Simulation summary

Compound; Symmetry; Theory; Result
aluminum tungsten nitride Al12W5N13; I-4m2; DFT-r2SCAN; "cell volume 678.6 Å³; number of formula units Z 2"
LiAlSi3O8; P-1; DFT-r2SCAN; cell volume (Z = 2) 305.0 Å³
potassium tin fluoride K2SnF6; P-3m1; DFT-r2SCAN; "cell volume 137.2 Å³; number of formula units Z 1"
WCuAl; Imma; EAM (force field); cell volume (Z = 4) 175.3 Å³
ordered MoS0.75Se1.25; Cm; PBE+D3(BJ); "cell volume 451.6 Å³; number of atoms in the cell 24"
RuPt2; P63/mmc; DFT-r2SCAN; "cell volume 88.32 Å³; number of atoms in the cell 6; volume per atom 14.72 Å³"
MgCdTe2; I-42d; r2SCAN+rVV10; cell volume (16 atoms) 543.5 Å³
In2AlNP2; I-4m2; DFT-HSE06; "cell volume (Z = 2) 242.3 Å³; volume per atom 20.20 Å³"